Computed values

compound & theory & highest mode slope [cm-1/GPa] & highest mode Gruneisen parameter & least Gruneisen parameter of modes from 50 cm-1 & bulk modulus [GPa] \\
\hline
double perovskite Ba2InSbO6 & r²SCAN & 8.1 & 1.61 & 0.81 & 149 \\